Task: estimate the r2SCAN+rVV10 result for K2BaHgAs2 [Pmc2_1].
Answer: E_hull 14 meV per atom, cohesive energy of the solid 2.58 eV/atom, DOS(EF) 0.012 per eV per atom, γ_bare 0.18 mJ/(mol K²), volumetric mass density 5.05 g/cm³ and formation energy E_f calculated with spin–orbit coupling (SOC) -0.773 eV/atom